Computed values

NiPt2Co [P4/mmm, tetragonal] by vdW-DF2 (remark: doubtful: it includes the strain energy of another functional's geometry) -> ΔH_mix relative to Ni3Co (Pm-3m) and Pt3Co (Pm-3m) -51.41 meV atom⁻¹